K₅CmO₅ in #12 was studied in hybrid DFT (HSE06), where its calculated E_g equals 1.57 eV. C₇H₁₅N₃O₆ in #1 was studied in hybrid DFT (HSE06), where its calculated E_g equals 6.31 eV. Within BEEF-vdW, TlVF₈ in #38 (uniaxial strain ∥ [001]: +1%) is found to have a calculated E_g of 1.82 eV. BiScS₂ in #15 was studied in hybrid DFT (HSE06), where its calculated E_g equals 0.00 eV.